{"formula": "Pd8Al2Sn", "sg": "C2/m", "xc": "r2SCAN", "partial DOS of Pd 4d states at EF per eV and Pd atom": 0.28, "partial DOS of Al 3p states at EF per eV and Al atom": 0.34, "partial DOS of Sn 5s states at EF per eV and Sn atom": 0.097, "partial DOS of Sn 5p states at EF per eV and Sn atom": 0.41}
{"formula": "La6RhP2S3", "sg": "C2/m", "xc": "r2SCAN+rVV10", "partial DOS of La 5d states at EF per eV and La atom": 0.65, "partial DOS of La 4f states at EF per eV and La atom": 0.068, "partial DOS of Rh 4d states at EF per eV and Rh atom": 0.19, "partial DOS of P 3p states at EF per eV and P atom": 0.065, "partial DOS of S 3p states at EF per eV and S atom": 0.039}
{"formula": "Sc2Rh3Pd3", "sg": "Pmmm", "xc": "r2SCAN", "partial DOS of Sc 3d states at EF per eV and Sc atom": 0.44, "partial DOS of Rh 4d states at EF per eV and Rh atom": 1.15, "partial DOS of Pd 4d states at EF per eV and Pd atom": 0.54}
{"formula": "V2W3Cr", "sg": "Cmmm", "xc": "r2SCAN", "partial DOS of V 3d states at EF per eV and V atom": 0.47, "partial DOS of W 5d states at EF per eV and W atom": 0.28, "partial DOS of Cr 3d states at EF per eV and Cr atom": 0.37}
{"formula": "VAl2", "sg": "I41/amd", "xc": "r2SCAN", "partial DOS of V 3d states at EF per eV and V atom": 1.04, "partial DOS of Al 3p states at EF per eV and Al atom": 0.10}
{"formula": "BaSr2CaAu", "sg": "P4/mmm", "xc": "r2SCAN", "partial DOS of Ba 5d states at EF per eV and Ba atom": 1.62, "partial DOS of Sr 4d states at EF per eV and Sr atom": 0.76, "partial DOS of Ca 3d states at EF per eV and Ca atom": 0.38, "partial DOS of Au 5d states at EF per eV and Au atom": 0.031}
{"formula": "RbSe6", "sg": "C2/c", "xc": "r2SCAN+rVV10", "partial DOS of Se 4p states at EF per eV and Se atom": 0.13}
{"formula": "LiZrP", "sg": "I4/mmm", "xc": "r2SCAN", "partial DOS of Zr 4d states at EF per eV and Zr atom": 0.85, "partial DOS of P 3p states at EF per eV and P atom": 0.13}
{"formula": "Cr2ZrTaO8", "sg": "Cmmm", "xc": "r2SCAN+U", "partial DOS of Cr 3d states at EF per eV and Cr atom": 0.69, "partial DOS of Zr 4d states at EF per eV and Zr atom": 0.043, "partial DOS of Ta 5d states at EF per eV and Ta atom": 0.036, "partial DOS of O 2p states at EF per eV and O atom": 0.19}
{"formula": "BiVS2", "sg": "P-1", "xc": "r2SCAN", "partial DOS of Bi 6s states at EF per eV and Bi atom": 0.030, "partial DOS of Bi 6p states at EF per eV and Bi atom": 0.32, "partial DOS of V 3d states at EF per eV and V atom": 0.54, "partial DOS of S 3p states at EF per eV and S atom": 0.081}
{"formula": "La4CoGa12", "sg": "Im-3m", "xc": "r2SCAN", "partial DOS of La 5d states at EF per eV and La atom": 0.38, "partial DOS of La 4f states at EF per eV and La atom": 0.098, "partial DOS of Co 3d states at EF per eV and Co atom": 1.37, "partial DOS of Ga 4s states at EF per eV and Ga atom": 0.057, "partial DOS of Ga 4p states at EF per eV and Ga atom": 0.23}
{"formula": "Cr2RuPt9", "sg": "P4/mmm", "xc": "r2SCAN", "partial DOS of Cr 3d states at EF per eV and Cr atom": 1.49, "partial DOS of Ru 4d states at EF per eV and Ru atom": 1.51, "partial DOS of Pt 5d states at EF per eV and Pt atom": 1.05}
{"formula": "Y8NTe4S3", "sg": "R-3m", "xc": "r2SCAN", "partial DOS of Y 4d states at EF per eV and Y atom": 0.43, "partial DOS of N 2p states at EF per eV and N atom": 0.058, "partial DOS of Te 5s states at EF per eV and Te atom": 0.006, "partial DOS of Te 5p states at EF per eV and Te atom": 0.060, "partial DOS of S 3p states at EF per eV and S atom": 0.034}
{"formula": "AgAu2Sn8", "sg": "C2/m", "xc": "r2SCAN", "partial DOS of Ag 4d states at EF per eV and Ag atom": 0.060, "partial DOS of Au 5d states at EF per eV and Au atom": 0.096, "partial DOS of Sn 5s states at EF per eV and Sn atom": 0.087, "partial DOS of Sn 5p states at EF per eV and Sn atom": 0.41}
{"formula": "CaLaPt2In4", "sg": "Amm2", "xc": "r2SCAN", "partial DOS of Ca 3d states at EF per eV and Ca atom": 0.33, "partial DOS of La 5d states at EF per eV and La atom": 0.85, "partial DOS of La 4f states at EF per eV and La atom": 0.077, "partial DOS of Pt 5d states at EF per eV and Pt atom": 0.16, "partial DOS of In 5s states at EF per eV and In atom": 0.062, "partial DOS of In 5p states at EF per eV and In atom": 0.44}
{"formula": "Ti4Ta2Au3C3", "sg": "C2/c", "xc": "r2SCAN", "partial DOS of Ti 3d states at EF per eV and Ti atom": 0.68, "partial DOS of Ta 5d states at EF per eV and Ta atom": 0.48, "partial DOS of Au 5d states at EF per eV and Au atom": 0.10, "partial DOS of C 2p states at EF per eV and C atom": 0.073}
{"formula": "Sc5Bi2Sb2", "sg": "Cmce", "xc": "r2SCAN", "partial DOS of Sc 3d states at EF per eV and Sc atom": 0.67, "partial DOS of Bi 6s states at EF per eV and Bi atom": 0.004, "partial DOS of Bi 6p states at EF per eV and Bi atom": 0.049, "partial DOS of Sb 5s states at EF per eV and Sb atom": 0.005, "partial DOS of Sb 5p states at EF per eV and Sb atom": 0.061}
{"formula": "TaVMoFe", "sg": "F-43m", "xc": "r2SCAN", "partial DOS of Ta 5d states at EF per eV and Ta atom": 0.42, "partial DOS of V 3d states at EF per eV and V atom": 0.61, "partial DOS of Mo 4d states at EF per eV and Mo atom": 0.33, "partial DOS of Fe 3d states at EF per eV and Fe atom": 0.60}
{"formula": "Zr2NiP", "sg": "P2_1/m", "xc": "r2SCAN", "partial DOS of Zr 4d states at EF per eV and Zr atom": 0.79, "partial DOS of Ni 3d states at EF per eV and Ni atom": 0.46, "partial DOS of P 3p states at EF per eV and P atom": 0.074}
{"formula": "L12 Ni3Ge", "xc": "r2SCAN", "partial DOS of Ni 3d states at EF per eV and Ni atom": 0.68, "partial DOS of Ge 4s states at EF per eV and Ge atom": 0.00, "partial DOS of Ge 4p states at EF per eV and Ge atom": 0.059}
{"formula": "Mg4AgGa2", "sg": "Cmmm", "xc": "r2SCAN", "partial DOS of Ag 4d states at EF per eV and Ag atom": 0.055, "partial DOS of Ga 4s states at EF per eV and Ga atom": 0.079, "partial DOS of Ga 4p states at EF per eV and Ga atom": 0.57}
{"formula": "Zr3C2S", "sg": "P6_3/mmc", "xc": "r2SCAN", "partial DOS of Zr 4d states at EF per eV and Zr atom": 0.30, "partial DOS of C 2p states at EF per eV and C atom": 0.038, "partial DOS of S 3p states at EF per eV and S atom": 0.028}
{"formula": "Ti2VRh", "sg": "P4/mmm", "xc": "r2SCAN", "partial DOS of Ti 3d states at EF per eV and Ti atom": 0.82, "partial DOS of V 3d states at EF per eV and V atom": 0.80, "partial DOS of Rh 4d states at EF per eV and Rh atom": 0.39}
{"formula": "AgCdMnCl6", "sg": "P-31c", "xc": "r2SCAN+U", "partial DOS of Ag 4d states at EF per eV and Ag atom": 0.42, "partial DOS of Cd 4d states at EF per eV and Cd atom": 0.006, "partial DOS of Mn 3d states at EF per eV and Mn atom": 0.41, "partial DOS of Cl 3p states at EF per eV and Cl atom": 0.23}